Simulation summary

* TiAu4Zn3 (space group P4/mmm): PET-OMAD-S (machine-learned potential) cell volume (8 atoms) 125.3 Å³, volume per atom 15.66 Å³